Calculated properties

copper(II) oxide (space group P4/nmm, #129) by rVV10 -> volume of the conventional unit cell 48.44 Å³, number of formula units Z 2
AuBiO6Sc2 (space group Ibca, #73) by r2SCAN+rVV10 -> volume of the conventional unit cell (Z = 8) 1069 Å³
Cs2I6Po (space group Fm-3m, #225) by PET-MAD-S 1.6 (machine-learned potential) -> volume of the conventional unit cell (36 atoms) 1707 Å³
MgTiN2 (space group R-3m) by DFT-HSE06 -> volume of the conventional unit cell (hexagonal axes) 116.0 Å³, number of formula units Z 3
TaTiW (space group Imma, #74) by EAM (force field) -> volume of the conventional unit cell 217.3 Å³, number of formula units Z 4
ordered Mg1.5Zn0.5Ag3 (space group P4mm, #99) by DFT-r2SCAN -> volume of the conventional unit cell 173.3 Å³, number of atoms in the cell 10, volume per atom 17.33 Å³
θ-TaN (space group P-6m2) by DFT-HSE06 -> volume of the conventional unit cell (Z = 1) 21.34 Å³
Ba2CaNb3O9 (space group P-3m1) by DFT-r2SCAN -> volume of the conventional unit cell (15 atoms) 201.8 Å³
MgS4Zn3 (space group P-43m, #215) by r2SCANh -> volume of the conventional unit cell 162.6 Å³, number of formula units Z 1, volume per atom 20.32 Å³
γ-palladium chloride by r2SCAN+rVV10 -> volume of the conventional unit cell (6 atoms) 130.0 Å³
CdCl8Ge2Sn (space group P-1, #2) by r2SCAN+rVV10 -> volume of the conventional unit cell 325.8 Å³, number of atoms in the cell 12, volume per atom 27.15 Å³
palladinite (palladium(II) oxide) by PET-OMAD-S (machine-learned potential) -> volume of the conventional unit cell 49.24 Å³, number of atoms in the cell 4
ordered Ge0.9Sn0.1 (space group R3m, #160) by PET-MAD-S 1.6 (machine-learned potential) -> volume of the conventional unit cell (hexagonal axes, 30 atoms) 727.1 Å³
O4PuV (space group I41/a, #88) by r2SCAN+U -> volume of the conventional unit cell 303.1 Å³, number of formula units Z 4
Cu3KS2 (space group C2/m, #12) by DFT-PBE -> volume of the conventional unit cell 440.2 Å³, number of formula units Z 4
boron monoselenide (space group Fmm2, #42) by rev-vdW-DF2 -> volume of the conventional unit cell (Z = 8) 263.6 Å³
GeNiSi (space group P4/mmm, #123) by MACE-MPA-0 (machine-learned potential) -> volume of the conventional unit cell (Z = 4) 177.7 Å³
Ge3Pd4Ti (space group I4/mmm, #139) by PET-OMat-S (machine-learned potential) -> volume of the conventional unit cell (16 atoms) 252.8 Å³
octalithium stannate (space group R-3, #148) by DFT-r2SCAN -> volume of the conventional unit cell (hexagonal axes, 45 atoms) 390.6 Å³
Cs2PdTe2 (space group Immm, #71) by DFT-PBEsol -> volume of the conventional unit cell 370.5 Å³, number of formula units Z 2
Cs2Hg2S5Sb2Se (space group Cm, #8) by DFT (LDA) -> volume of the conventional unit cell 671.3 Å³, number of formula units Z 2
Ge2OPSb (space group Cm, #8) by DFT (LDA) -> volume of the conventional unit cell 841.4 Å³, number of atoms in the cell 40
Ag2CdSc (space group P4mm, #99) by SevenNet-0 (machine-learned potential) (remark: doubtful: it relaxed to a cell whose proportions differ from the given one's by over 8%) -> volume of the conventional unit cell (Z = 1) 80.33 Å³
palladium by DFT-PBEsol -> volume of the conventional unit cell 58.16 Å³, number of atoms in the cell 4
Ni2BeSi2 (space group P-3m1) by DFT-r2SCAN -> volume of the conventional unit cell (5 atoms) 56.05 Å³
Ba3TeO6 (space group Fm-3m) by DFT-r2SCAN -> volume of the conventional unit cell (Z = 4) 690.0 Å³
Al2InO8ScZn2 (space group C2/m, #12) by r2SCAN+rVV10 -> volume of the conventional unit cell (Z = 2) 301.5 Å³
Rb2LiAlF6 (space group P-3m1) by DFT-r2SCAN -> volume of the conventional unit cell (Z = 1) 146.1 Å³
InSn3 (space group Fm-3m, #225) by DFT-r2SCAN -> volume of the conventional unit cell 433.9 Å³, number of atoms in the cell 16, volume per atom 27.12 Å³
lanthanum cobalt oxide (space group Pnma, #62) by DFT-PBEsol -> volume of the conventional unit cell 216.8 Å³, number of formula units Z 4
AlIn3N3P (space group P3m1, #156) by DFT-HSE06 -> volume of the conventional unit cell (Z = 1) 130.1 Å³
Cr2GaO8Ta (space group Cmmm, #65) by DFT-r2SCAN -> volume of the conventional unit cell 245.3 Å³, number of atoms in the cell 24, volume per atom 10.22 Å³